We ran r2SCAN+rVV10 with HSE06 band edges on a Cd(0001)/Sn-terminated orthorhombic perovskite-structured SrSnO3(010) stack and found that its Schottky barrier Φ_n is 0.66 eV.
When Ag16Ca6N (Im-3m) is calculated with r²SCAN, the shear modulus G is 28.0 GPa, the Young's modulus E is 74.5 GPa, the transverse contraction ratio is 0.33, the crystallographic density D_x is 7.03 g cm⁻³, the bulk modulus −V(∂P/∂V) is 73.9 GPa and the elastic anisotropy (universal index) is 0.26.
When B2MnO8Si2 (P2_1/c) is calculated with r2SCAN+U, the bulk modulus B_0 is 120 GPa.
We ran MS1 on Si2V3(100) (P4/mbm) (9.5 Å thick layer) and found that its DOS within ~0.2 eV of E_F is 0.700 states/eV per atom.
We ran r²SCAN on La8Cu7O19 (C2/c) and found that its heat of formation is -2.5 eV per atom.
When Br on S's site in BiCdS2Br (C2/m) (site 4i at 0.08 0 0.76) is calculated with DD-RSH-CAM, the (+/-) thermodynamic transition level above the valence band edge is 2.57 eV and the (+/-) thermodynamic transition level below the conduction band edge is 0.29 eV.
We ran r2SCAN+rVV10 on Cl3Sc2 (C2/m) and found that its average Bader charge of Sc is 1.14 e and its average Bader charge of Cl is -0.76 e.
We ran r²SCAN on Ti2VGa (P4/mmm) and found that its average interband contribution to Im(ε) in the 800–2500 nm range is 30.